Compound; Space group; Theory; Result
Hg3SSe2; C2/c; BEEF-vdW; unit cell volume (Z = 4) 752.9 Å³
cubic ScPd5; F-43m; PBE; "cell volume V (Z = 4) 402.1 Å³; volume per atom 16.76 Å³"
monoclinic dipotassium disilicate; Cc; HSEsol; "unit cell volume 1641 Å³; number of atoms in the cell 108"
Ga2Te5; I4/m; r2SCAN; "volume of the conventional unit cell 459.4 Å³; number of formula units Z 2; volume per atom 32.81 Å³"
hexagonal Ca2Cu3Ge; P6_3/mmc; r2SCAN; "unit cell volume (12 atoms) 208.9 Å³; volume per atom 17.41 Å³"
orthorhombic CsRb2MgBr5; Immm; r2SCAN; "unit cell volume 672.0 Å³; number of formula units Z 2"
rhombohedral NaLi2Rh3Se6; R-3; MACE-MPA-0+D3(BJ) (machine-learned potential); cell volume V (hexagonal axes, Z = 3) 664.9 Å³
orthorhombic Y5Si2Te2; Cmce; r2SCAN+rVV10; "unit-cell volume 919.4 Å³; number of atoms in the cell 36; volume per atom 25.54 Å³"